First-principles data

Ir5Ni (P4/mmm) by BEEF-vdW → cell volume 84.40 Å³, number of atoms in the cell 6
LiHSe (Ama2) by r2SCAN → unit-cell volume 218.4 Å³, number of formula units Z 4
Mn3Pd11 (C2/m) by SevenNet-l3i5 (machine-learned potential) → unit cell volume 418.7 Å³, number of atoms in the cell 28
HfSiO4 (F-43m) by PET-OMat-S (machine-learned potential) → cell volume V (Z = 4) 560.2 Å³
Zr2SSeTe2 (P3m1) by r2SCAN+D3(BJ) → volume of the unit cell 165.1 Å³, number of formula units Z 1, volume per atom 27.52 Å³
Cs2CaSnF6 (Fm-3m) by HSE06+D3 → cell volume 784.4 Å³, number of atoms in the cell 40
Si3Ge3N8 (Pm) by PBEsol → unit-cell volume 159.3 Å³, number of formula units Z 1
HfNiH3 (Cmcm) by r2SCAN → unit cell volume 152.6 Å³, number of atoms in the cell 20, volume per atom 7.630 Å³
FeB-type titanium monosilicide by PET-OMat-S (machine-learned potential) → cell volume (Z = 4) 119.6 Å³, volume per atom 14.94 Å³
TiTaO4 (Cmmm) by CHGNet 0.3.0 (machine-learned potential) → conventional cell volume (Z = 2) 137.8 Å³
marcasite-type osmium diphosphide (Pnnm) by HSE06 → volume of the unit cell (Z = 2) 87.18 Å³
Ta5Mo (P4/mmm) by HSE06 → volume of the conventional unit cell (6 atoms) 105.6 Å³